rhombohedral Hg3Ta4O12 (space group R3m) by r²SCAN → total spin moment per formula unit 0.00 μB
hexagonal YbCuBi (space group P6_3mc) by r2SCAN+rVV10 → magnetic moment per formula unit 0.00 μB
tetragonal K2VCl5Br (space group I4mm) by HSE06 (remark: another spin order may be lower) → net moment per formula unit 1.00 μB
orthorhombic NaNiSi2O6 (space group C222) by PBE+U → magnetic moment 0.00 μB per formula unit
Lu7TiNb8C16 (space group P-1) by r²SCAN → net moment 0.00 μB per formula unit
tetragonal RbFeCl4 (space group P4/mmm) by PBEsol → net moment 0.00 μB per formula unit
orthorhombic SrErAuTe3 (space group Cmcm) by r2SCAN+rVV10 (remark: 4f moments left out) → magnetic moment 0.00 μB per formula unit
ScSbO3 (space group Pnma) by r²SCAN → total magnetic moment 0.00 μB/formula unit
orthorhombic FeCoB (space group Fmmm) by PW91 → net moment 2.71 μB per formula unit
monoclinic Cs2PdSe4 (space group C2/m) by r2SCAN+rVV10 → total magnetic moment 0.00 μB per formula unit
rhombohedral BeCO3 (space group R3) by r2SCAN0 → total spin moment per formula unit 0.00 μB
monoclinic Ca2Cr3O8 (space group C2/m) by r²SCAN (remark: another spin order may be lower) → magnetic moment per formula unit 6.00 μB